Ti$_{2}$FeRu intermetallic (P4/mmm, #123); r2SCAN meta-GGA; magnetic moment: 0.18 μB/formula unit
LaIrZnAl (R3m); r2SCAN meta-GGA; net magnetic moment: 0.22 μB/formula unit
Na2Se2O7 (Pnma); HSE06 hybrid DFT; net magnetisation per formula unit: 0.00 μ_B
potassium actinium plutonium oxide (K$_{2}$AcPuO$_{6}$) (P2$_{1}$/c, #14); r2SCAN meta-GGA; net magnetic moment: 0.00 μB/formula unit
Zr$_{2}$GeTe (R3m, #160); r²SCAN+rVV10; magnetic moment per formula unit: 0.00 μB
Ca$_{2}$Cu intermetallic (Pnma, #62); optB86b-vdW; magnetic moment: 0.00 μB/formula unit
lithium fluoride (Fm$\bar{3}$m, #225); r2SCAN meta-GGA; net magnetic moment: 0.00 μB per formula unit
Ra2CuScO4 (P4/mmm); r2SCAN meta-GGA; magnetic moment: 0.00 μB/formula unit